First-principles data

indium hafnium nitride InHf3N2 (P63/mmc) by DFT (r2SCAN) => magnetic moment per formula unit 0.00 μB
La5SbTe4 (I4/mmm) by r2SCAN+rVV10 => total spin moment 0.00 μB/formula unit
intermetallic Mg2CuZn (Cmcm) by DFT (r2SCAN) => net moment 0.00 μB per formula unit
ruthenium thallium fluoride RuTlF6 (R-3m) by DFT-PBEsol (remark: other calculations of this phase find no net moment) => magnetic moment 3.00 μB/formula unit
intermetallic TiCoPtAl (F-43m) by r2SCAN+rVV10 => total spin moment 2.00 μB/formula unit
iron cobalt boride FeCo2B (Pnma) by DFT (r2SCAN) => net magnetic moment per formula unit 5.6 μB
barium mercury oxide BaHgO2 (P63/mmc) by HSEsol => net magnetic moment per formula unit 0.00 μB
strontium mercury titanium oxide Sr5Hg7Ti12O36 (Immm) by DFT (r2SCAN) => magnetic moment 0.00 μB/formula unit
intermetallic IrRhCo2 (Cm) by DFT-PBEsol (remark: another spin order may be lower) => total magnetic moment 2.44 μB per formula unit
sodium strontium vanadium chloride Na2SrVCl6 (R3) by r2SCAN+U+rVV10 => magnetic moment per formula unit 3.0 μB
MgVP4O12 (C2/c) by r2SCAN+U => net moment 3.00 μB per formula unit
SrCuN (P42/mmc) by DFT (r2SCAN) => total magnetic moment 0.00 μB/formula unit
intermetallic Ti4Al2Bi (P4/nmm) by DFT (r2SCAN) => net moment 0.00 μB per formula unit
CsCl-type MgDy by DFT-PBE (remark: other calculations of this phase find no net moment) => net moment 5.57 μB/formula unit
ZrPSe (I4/mmm) by r2SCAN+rVV10 => total spin moment 0.00 μB/formula unit
Be2SeS (Pna21) by hybrid DFT (HSE06) => magnetic moment per formula unit 0.00 μB
MgPtAsO6 (P-31c) by DFT (r2SCAN) => total spin moment per formula unit 1.00 μB
lithium magnesium antimonide Li4MgSb2 (R-3m) by hybrid DFT (HSE06) => net magnetic moment per formula unit 0.00 μB
intermetallic YMgNi17 (R3m) by DFT (r2SCAN) => magnetic moment 9.68 μB per formula unit
La3Co2Zn2 (C2/m) by DFT (r2SCAN) => magnetic moment 0.00 μB per formula unit
sodium metasilicate (Na2SiO3) (Cmc21) by r2SCANh => magnetic moment 0.00 μB/formula unit
Ca3CuON2 (P4/mmm) by DFT (r2SCAN) => net magnetic moment 0.00 μB/formula unit
MnNi2CuN (P4/mmm) by DFT-PBEsol (remark: not the ground state) => magnetic moment 3.30 μB/formula unit
thallium manganese tantalum oxide TlMnTaO4 (P4322) by PBE+U => magnetic moment per formula unit 0.00 μB
sodium bismuth titanate (NaBiTi2O6) (P4mm) by DFT (r2SCAN) => total magnetic moment 0.00 μB per formula unit
W2FeBe3 (P63/mmc) by DFT-PBE => total spin moment 0.00 μB per formula unit
Sr3VO5 (Pnma) by r2SCAN+U => net moment per formula unit 0.00 μB
rubidium indium arsenide RbInAs (P21/c) by r2SCAN+rVV10 => net moment 0.00 μB per formula unit
iron platinum indium oxide FePtInO5 (Cm) by r2SCAN+U => net moment per formula unit 0.00 μB
intermetallic Sc4RuGa (P4/mmm) by DFT (r2SCAN) => total spin moment 0.00 μB per formula unit
NaVSe2 (R-3m) by optB86b-vdW => total magnetic moment per formula unit 2.0 μB
intermetallic Zr5Os (Cmcm) by r2SCAN+rVV10 => magnetic moment per formula unit 0.00 μB